Computed values

| compound | space group | functional | result |
|---|---|---|---|
| Gd2PuO6 | Immm | r2SCAN meta-GGA | unit cell volume 231.3 Å³; number of formula units Z 2 |
| C12H8CdN2O5 | P-1 | r2SCAN+rVV10 | volume of the conventional unit cell (Z = 2) 544.9 Å³ |